Computed values

rhombohedral Sc4Pd2AgAu (space group R-3m) by DFT-r2SCAN => states at Fermi level with spin-orbit coupling 0.67 per eV per atom